DFT results

We ran r2SCAN+rVV10 on C22H26Br2CuN2O4 in P-1 and found that its shortest H–O bond length is 0.99 Å, its shortest H–C bond length is 1.08 Å, its shortest N–C bond length is 1.29 Å, its shortest C–O bond length is 1.30 Å, its nearest-neighbour spacing d(C–C) is 1.38 Å and its shortest Cu–O bond length is 1.90 Å.
We ran r2SCAN on ScFePt6 in P4/mmm and found that its shortest Fe–Pt bond length is 2.74 Å, its nearest-neighbour spacing d(Pt–Pt) is 2.74 Å and its shortest Sc–Pt bond length is 2.78 Å.
We ran r2SCAN+U on BiCoSbO6 in P42nm and found that its shortest Sb–O bond length is 1.99 Å, its shortest Co–O bond length is 2.06 Å and its shortest Bi–O bond length is 2.10 Å.
We ran r2SCAN on CaCo2Si2N in I4/mmm and found that its shortest Si–N bond length is 1.73 Å, its shortest Co–Si bond length is 2.22 Å and its shortest Ca–N bond length is 2.62 Å.
We ran r2SCAN on ScTiIr in P-62m and found that its shortest Ti–Ir bond length is 2.50 Å and its shortest Sc–Ir bond length is 2.78 Å.
When ScMgGe in Pnma is calculated with r2SCAN, the shortest Mg–Ge bond length is 2.69 Å and the shortest Sc–Ge bond length is 2.85 Å.
When YAuTe2 in Amm2 is calculated with r2SCAN+rVV10, the shortest Au–Te bond length is 2.86 Å and the shortest Y–Te bond length is 3.10 Å.
When Th2CoNi in P21/m is calculated with r2SCAN, the shortest Th–Co bond length is 2.75 Å and the shortest Th–Ni bond length is 2.83 Å.